Y3Ga2SnGe (Cm) was studied in PET-OMAD-S (machine-learned potential), where its cell volume V (Z = 2) equals 317.1 Å³.

Within DFT (r2SCAN), ErMn6Sn6 (P6/mmm) is found to have a cell volume V (Z = 1) of 249.2 Å³.

Within DFT (r2SCAN), La₃PdO₆ (No. 148) is found to have a cell volume V (hexagonal axes) of 931.2 Å³ and a number of formula units Z of 6.

Mo3CrN4 (P-6m2) was studied in DFT (PBE), where its cell volume V (Z = 1) equals 76.82 Å³.

RuPtNi2Al4 (R-3m) was studied in SevenNet-0 (machine-learned potential), where its cell volume V (hexagonal axes) equals 314.3 Å³ and its number of formula units Z equals 3.

Within DFT-LDA, GaP (No. 194) is found to have a cell volume V (4 atoms) of 94.16 Å³ and a volume per atom of 23.54 Å³.

Mn₅ZnO₈ (No. 216) was studied in MACE-MPA-0 (machine-learned potential), where its cell volume V equals 650.0 Å³ and its number of formula units Z equals 4.

Hg₂MnF₆ (No. 13) was studied in r²SCAN+U+rVV10, where its cell volume V (Z = 4) equals 481.0 Å³.